compound  space group  system  functional  remark  result
rhombohedral PrOF  -  -  HSE06 hybrid DFT  4f levels left out  calculated minimum direct energy gap 5.92 eV
Y3Sc2Al3O12  Ia-3d  -  r2SCAN meta-GGA  -  one-dimensional rms displacement of Y atoms at 0 K 0.035 Å; one-dimensional rms displacement of Sc atoms at 0 K 0.039 Å; one-dimensional rms displacement of Al atoms at 0 K 0.042 Å; one-dimensional rms displacement of O atoms at 0 K 0.053 Å
Rb2GdInO4  P-3m1  -  r2SCAN meta-GGA  -  calculated bandgap energy 2.5 eV
In4HfTe4  R-3  -  r²SCAN+rVV10  -  enthalpy of formation -0.4 eV per atom
Ag2CdGeTe3Se  Cm  -  r²SCAN+rVV10  -  C44 16.7 GPa; C55 19.3 GPa; C66 8.1 GPa; C15 0.7 GPa; C25 2.7 GPa; C35 2.1 GPa
YScO3  Pnma  yttrium antisite on the scandium site, in the growth that favours it most  r²SCAN with HSE06 band edges  further charges may be stable  defect formation energy at mid-gap 0.78 eV
CoCN2  P63/mmc  -  HSE06 hybrid DFT  -  elastic stiffness constant C33 608.9 GPa; elastic stiffness constant C44 49.01 GPa; νH 0.307; polycrystalline longitudinal sound velocity 7.759 km s⁻¹; polycrystalline shear wave velocity 4.091 km s⁻¹; Debye temperature from elastic constants 658.6 K
Cd2SbAt  I-42d  -  r²SCAN+rVV10 shifted to the HSE06 gap  -  ordinary refractive index at 589 nm 3.21; nc(589 nm) 3.47
Ac2SH4  R-3m  -  HSE06 hybrid DFT  -  unit cell dimension a 4.181 Å; unit-cell parameter c 22.78 Å; mass per unit volume 7.081 g/cm3; average distance from each atom to its closest neighbor 2.547 Å
Zr3Ru3Ge2Si  P-62m  -  r2SCAN meta-GGA  -  average DOS within approximately ±0.2 eV of the Fermi level 0.415 states/eV per atom
TaFeSb  P63mc  -  GGA-PBEsol  -  mass per unit volume 12.02 g/cm3; average distance from each atom to its closest neighbor 2.507 Å; unit cell dimension a 4.197 Å; unit-cell parameter c 6.494 Å; average distance from the Ta site to its 14 nearest neighbors 2.998 Å
Hf2TiPd4As4  Pm  electron transport  HSE06 + SOC  -  thermopower S with 1e+18 carriers/cm³ at 600 K 9 uV/K; thermopower S with 1e+19 carriers/cm³ at 600 K 7 uV/K; thermopower S with 1e+20 carriers/cm³ at 600 K -6 uV/K; thermopower S with 1e+21 carriers/cm³ at 600 K -46 uV/K
Al9Si2O16(BO3)  Cm  -  a fit to the RPA's screening (on r²SCAN's bands)  -  screening wavenumber 1.42 Å⁻¹
Cs2SnW3O12  C2  -  r2SCAN meta-GGA  -  calculated bandgap energy 3.4 eV
Ge(Se0.9375O0.0625)2  I-42d  chemically disordered alloy  HSE06 hybrid DFT  The cell didn't keep the structure that is given, since its atoms moved up to 0.9 Å from their sites, so its values are those of a distorted form  calculated bandgap energy 2.4 eV
CsBaScBr6  P-31c  -  r²SCAN+rVV10  -  calculated bandgap energy 3.9 eV
Ag2Hg2PdF18  P-3  -  r²SCAN+rVV10  -  atomic volume 14 Å³/atom
TlPbCrCl6  P312  -  r²SCAN+U+rVV10  -  minimum Cr–Cl interatomic distance 2.37 Å; minimum Pb–Cl interatomic distance 2.88 Å; minimum Tl–Cl interatomic distance 3.14 Å
BaPt2Bi2  P21/m  -  r²SCAN+rVV10  -  C_abs/V of a small sphere in water (400–700 nm) 20 μm²/μm³; C_abs/V of a small sphere in water (700–1350 nm) 7.4 μm²/μm³
Sr2MgIrO6  Fm-3m  -  r2SCAN meta-GGA  -  size of the spin moment per iridium atom with spin-orbit interaction included 1.03 μB; size of the spin moment per oxygen atom with spin-orbit interaction included 0.15 μB
Cu4Nb3WO12  R-3  -  r2SCAN meta-GGA  -  mass per unit volume 6.90 g/cm3; decomposition energy ΔEd (compound minus competing phases) 125 meV per atom; cohesive energy of the solid 5.82 eV per atom; electronic density of states at the Fermi level N(EF) 0.21 per eV per atom
Cd2SnSiAs4  I-4  -  HISS  -  calculated min. direct gap 1.292 eV; hole effective mass (harmonic mean over directions) 0.187 m_0
La2Rh3Au  R-3m  -  r2SCAN meta-GGA  -  orbital-resolved DOS at EF for La 5d (eV⁻¹ per La atom) 0.55; orbital-resolved DOS at EF for La 4f (eV⁻¹ per La atom) 0.074; orbital-resolved DOS at EF for Rh 4d (eV⁻¹ per Rh atom) 0.60; orbital-resolved DOS at EF for Au 5d (eV⁻¹ per Au atom) 0.17
NbNiSe5  Cmcm  -  r²SCAN+rVV10  -  ωp 3.06 eV; rms Fermi velocity ⟨v_F²⟩^(1/2) 5.98 ×10⁵ m/s; ρλ 33.3 ×10⁻¹⁶ Ω m²; lowest plasma frequency ωp 0.80 eV; maximum plasma energy ħω_p 4.44 eV; resistivity–mean free path product along the best axis 17.0 ×10⁻¹⁶ Ω m²